First-principles data

CdHgSSe [P3m1]
functional: r²SCAN+D3(BJ)
conventional cell volume (4 atoms): 108.5 Å³

GaHf2 [I4/mcm]
functional: OFR2
conventional cell volume (12 atoms): 229.4 Å³
volume per atom: 19.12 Å³

Ba5F8HP [P4mm]
functional: r²SCAN+rVV10
conventional cell volume: 296.8 Å³
number of atoms in the cell: 15

CdLi2SnTe4 [I-4]
functional: DFT-PBEsol
conventional cell volume (Z = 2): 516.9 Å³

Na2O3Pd [C2/m]
functional: MACE-MPA-0 (machine-learned potential)
conventional cell volume (24 atoms): 279.8 Å³
volume per atom: 11.66 Å³

Ag3Al4Co6Rh3 [Cm]
functional: DFT-PBEsol
conventional cell volume (32 atoms): 415.6 Å³
volume per atom: 12.99 Å³

C3Sn7 [Cm]
functional: PET-OMAD-S (machine-learned potential)
conventional cell volume (Z = 2): 471.3 Å³

BeCu2S2 [P-4m2]
functional: hybrid DFT (HSE06)
conventional cell volume (Z = 1): 72.00 Å³

CuPb2 [Fm-3m]
functional: SOGGA
conventional cell volume (Z = 4): 289.0 Å³

GeO8Zr3 [I-42m]
functional: DFT (r2SCAN)
conventional cell volume: 263.9 Å³
number of formula units Z: 2

AlCa2N4 [I4/mmm]
functional: r²SCAN+D3(BJ)
conventional cell volume: 172.4 Å³
number of atoms in the cell: 14

B2CRh2Y [I4/mmm]
functional: PET-OMat-S (machine-learned potential)
conventional cell volume (12 atoms): 148.6 Å³
volume per atom: 12.38 Å³

gold diantimonide [Pa-3]
functional: DFT-PBEsol
conventional cell volume: 297.4 Å³
number of formula units Z: 4
volume per atom: 24.78 Å³

face-centered cubic technetium
functional: SevenNet-l3i5 (machine-learned potential)
conventional cell volume (4 atoms): 58.58 Å³
volume per atom: 14.64 Å³

BHf3P3Sc2 [P6_3/mcm]
functional: DFT-PBEsol
conventional cell volume (18 atoms): 276.7 Å³
volume per atom: 15.37 Å³

Ge31Si [P-4m2]
functional: DFT (r2SCAN)
conventional cell volume: 727.7 Å³
number of formula units Z: 1

KLaSSe2Sr [Cmcm]
functional: DFT-PBEsol
conventional cell volume (Z = 4): 1424 Å³
volume per atom: 59.32 Å³

Mo2W [P-1]
functional: optPBE-vdW
conventional cell volume (Z = 2): 96.25 Å³

Ag2GeSeTe2 [Cmc2_1]
functional: HSEsol
conventional cell volume: 679.5 Å³
number of formula units Z: 4
volume per atom: 28.31 Å³

orthorhombic La2O5Ti
functional: DFT-PBE
conventional cell volume: 502.0 Å³
number of atoms in the cell: 32

HfSiTi [F-43m]
functional: PET-OMat-S (machine-learned potential)
conventional cell volume: 248.5 Å³
number of atoms in the cell: 12

zirconium germanate [C222_1]
functional: DFT-PBEsol
conventional cell volume (Z = 4): 614.6 Å³
volume per atom: 25.61 Å³

Cu4AgCl5 [Immm]
functional: DFT-PBE
conventional cell volume: 368.4 Å³
number of formula units Z: 2

wurtzite zinc oxide
functional: DFT-PBEsol
conventional cell volume (Z = 2): 47.11 Å³